1. CaMgW2O8 (C2/m): HSE06 calculated electronic band gap 6.56 eV